First-principles data

According to r²SCAN, a ScTi₅N₄(11̄1) slab (P1̄) has an E_vac − EF of 3.7 eV. According to PBEsol, a V₃Mo₂(112̄0) slab (R3̄m) (4.2 Å thick layer) has an E_vac − EF of 4.6 eV. At the r²SCAN level, a GdIr₂(111) slab (Fd3̄m) (top layer half a plane of Gd, then Ir) shows an E_vac − EF of 3.7 eV. At the HSE06 level, the (001) surface of YZn2Ge2 (Cmcm) (6.0 Å film) shows an E_vac − EF of 4.3 eV. At the r²SCAN level, a WMo₃(101) slab (Immm) (top layer Mo, then Mo and W) shows an E_vac − EF of 3.8 eV. In experiments on CrSi (P213), the work function is 3.47 eV (298 K). At the r²SCAN level, a FeSi-type CrSi(111) slab (top layer Si, then 3 Cr) shows an E_vac − EF of 4.7 eV. According to r²SCAN, the (100) surface of Sc4Mg3Hf (P4/mmm) (ending in 4 Sc over Mg3Hf) has an E_vac − EF of 3.0 eV. According to r²SCAN, the (113) surface of Nb3CrB7 (Cmcm) (ending in B over NbCrB4) has an E_vac − EF of 4.4 eV.